{"formula": "Ba3FeN3", "sg": "P63/m, #176", "xc": "r²SCAN+rVV10", "unit-cell volume (14 atoms) [Å³]": 307.7, "volume per atom [Å³]": 21.98}
{"formula": "Sn11C", "sg": "P3m1, #156", "xc": "r²SCAN", "unit-cell volume [Å³]": 385.5, "number of formula units Z": 1}
{"formula": "ScB3N4", "sg": "P-6m2, #187", "xc": "PBE+D3(BJ)", "unit cell volume (Z = 1) [Å³]": 87.40}
{"formula": "Mg4ZrZn5", "sg": "P4/mmm, #123", "xc": "r²SCAN", "cell volume (Z = 1) [Å³]": 174.5}